PBE+D3 gives HgCd3S3Te (space group Cm, no. 8) a conventional cell volume of 441.5 Å³ and a number of formula units Z of 2.

PET-MAD-S 1.6 (machine-learned potential) gives WMoSe6 (space group P4/mmm) a conventional cell volume of 234.3 Å³ and a number of formula units Z of 1.

DFT-r2SCAN predicts that Pd3Bi (space group Pmmn, no. 59) has a conventional cell volume (8 atoms) of 138.2 Å³ and a volume per atom of 17.28 Å³.

CAM-B3LYP gives MgO2 (space group Pnnm, no. 58) a conventional cell volume (Z = 2) of 56.90 Å³.

DFT-PBEsol gives Ta2TiW2C5 (space group C2/m, no. 12) a conventional cell volume (Z = 2) of 209.4 Å³.

DFT-r2SCAN predicts that Ni3Sb (space group Pm-3m, no. 221) has a conventional cell volume (Z = 1) of 50.32 Å³.

DFT-PBE predicts that Si2SnGe (space group P4/mmm, no. 123) has a conventional cell volume of 81.88 Å³, a number of formula units Z of 1 and a volume per atom of 20.47 Å³.

DFT-r2SCAN gives CoS2 (space group C2/m, no. 12) a conventional cell volume (Z = 6) of 256.9 Å³.

DFT-r2SCAN predicts that Ag4Ni5O10 (space group P3m1) has a conventional cell volume (Z = 1) of 205.8 Å³.

DFT-r2SCAN predicts that ZrTi15N16 (space group Im-3m) has a conventional cell volume of 618.2 Å³, a number of formula units Z of 2 and a volume per atom of 9.660 Å³.

optB88-vdW gives beta-AuSe (space group C2/m) a conventional cell volume of 189.9 Å³ and a number of atoms in the cell of 8.

r2SCAN+rVV10 predicts that Cd4I7Cl (space group P3m1, no. 156) has a conventional cell volume of 412.8 Å³, a number of atoms in the cell of 12 and a volume per atom of 34.40 Å³.